{"compound": "Na2MgSnSe4", "space_group": "P2/m", "method": "HISS", "theoretical electronic band gap at the HISS level [eV]": 1.00, "theoretical difference between the lowest direct and fundamental band gaps (E_dir − E_g) in HISS [eV]": 0.24}